Computed values

Within MACE-MPA-0 (machine-learned potential), Ga4Sb3As (space group Cm) is found to have a volume of the conventional unit cell of 452.3 Å³, a number of atoms in the cell of 16 and a volume per atom of 28.27 Å³.
OsGaO4 (space group P21/c) was studied in MACE-MPA-0 (machine-learned potential), where its volume of the conventional unit cell equals 129.0 Å³ and its number of atoms in the cell equals 12.
TiPd7 (space group Fm-3m) was studied in r²SCAN+rVV10, where its volume of the conventional unit cell equals 472.4 Å³, its number of atoms in the cell equals 32 and its volume per atom equals 14.76 Å³.
Mg2CdSe2S (space group Cmc21) was studied in r²SCAN, where its volume of the conventional unit cell (Z = 4) equals 620.0 Å³.
Within PET-OMAD-S+D3(BJ) (machine-learned potential), ordered MgS0.5Se0.5 (space group R3m) is found to have a volume of the conventional unit cell (hexagonal axes) of 282.1 Å³ and a number of atoms in the cell of 12.
Ti3MoAl2 (space group P-3m1) was studied in PET-OMAD-S (machine-learned potential), where its volume of the conventional unit cell equals 93.51 Å³, its number of formula units Z equals 1 and its volume per atom equals 15.59 Å³.
Within r²SCAN, GeIrSi (space group Pnma) is found to have a volume of the conventional unit cell (12 atoms) of 186.2 Å³.
Within r²SCAN, Ti5TaW3 (space group P31m) is found to have a volume of the conventional unit cell of 148.7 Å³ and a number of formula units Z of 1.
Within r²SCAN, Hf3Ni4As4 (space group I-42m) is found to have a volume of the conventional unit cell (22 atoms) of 377.1 Å³.
Within AM05, SrSiAs (space group R3) is found to have a volume of the conventional unit cell (hexagonal axes, 36 atoms) of 910.2 Å³.
Within HSE06, Yb4Sb2O (space group I4/mmm) is found to have a volume of the conventional unit cell of 366.0 Å³ and a number of formula units Z of 2.
ordered MgSe0.75Te0.25 (space group P3m1) was studied in SevenNet-0+D3(BJ) (machine-learned potential), where its volume of the conventional unit cell (8 atoms) equals 220.1 Å³ and its volume per atom equals 27.51 Å³.
In2TeSe (space group P-6m2) was studied in LDA, where its volume of the conventional unit cell equals 245.3 Å³ and its number of formula units Z equals 2.
Within LDA, La2Ti2O7 (lanthanum dititanate) (space group Fd-3m) is found to have a volume of the conventional unit cell of 1087 Å³ and a number of formula units Z of 8.
AgCaAsS4 (space group I-4) was studied in PBEsol, where its volume of the conventional unit cell (Z = 2) equals 339.3 Å³ and its volume per atom equals 24.24 Å³.
TlTcH2Br8 (space group C2/m) was studied in r²SCAN+rVV10, where its volume of the conventional unit cell (Z = 2) equals 655.7 Å³.